Task: estimate the r²SCAN+rVV10 with independent particles and HSE06's gap, at 589 nm result for SbO2 (No. 52).
Answer: double refraction at 589 nm (if that is longer than the direct-gap wavelength) 0.117 and refractive index n at 589 nm (below the direct band gap) 2.21

Task: estimate the r²SCAN+rVV10 with independent particles and HSE06's gap, at 589 nm result for Cs4ZrTe3Se (P21/m).
Answer: double refraction at 589 nm (if that is longer than the direct-gap wavelength) 0.112 and refractive index n at 589 nm (below the direct band gap) 2.33

Q: What does r²SCAN+rVV10 with independent particles and HSE06's gap, at 589 nm give for Si3Cl4F4 (P1)?
A: The double refraction at 589 nm (if that is longer than the direct-gap wavelength) is 0.226 and the refractive index n at 589 nm (below the direct band gap) is 1.76.

Q: What does r²SCAN+rVV10 with independent particles and HSE06's gap, at 589 nm give for GaBr2 (Pnna)?
A: The double refraction at 589 nm (if that is longer than the direct-gap wavelength) is 0.044 and the refractive index n at 589 nm (below the direct band gap) is 2.10.